Simulation summary

| formula | space group | case | method | remark | result |
|---|---|---|---|---|---|
| rhombohedral In1 O6 Rh1 Sr3 | R-3c, #167 | La-on-Sr substitution (La_Sr) | r²SCAN with HSE06 band edges | further charges may be stable | number of unpaired electrons in the +1 charge state 0.00; number of unpaired electrons in the 0 charge state 1 |
| cubic zinc sulfide | - | p-type conduction | HSE06 + SOC | - | 900 K Seebeck coefficient when doped to 1e+18 carriers per cubic centimeter 734 uV/K; 900 K Seebeck coefficient when doped to 1e+19 carriers per cubic centimeter 536 uV/K; 900 K Seebeck coefficient when doped to 1e+20 carriers per cubic centimeter 340 uV/K; 900 K Seebeck coefficient when doped to 1e+21 carriers per cubic centimeter 158 uV/K |
| orthorhombic Ag1 O1 Y1 | Cmce, #64 | - | DFT (r2SCAN) | - | stiffness coefficient c44 43.0 GPa; stiffness coefficient c55 16.1 GPa; stiffness coefficient c66 16.1 GPa |
| Ta5Zn | P4/mmm | - | DFT (r2SCAN) | - | 5d orbital population per Ta atom (occupied states) 4.1; occupied Ta 5d band centre relative to E_F -1.83 eV; 3d orbital population per Zn atom (occupied states) 9.9; occupied Zn 3d band centre relative to E_F -7.25 eV |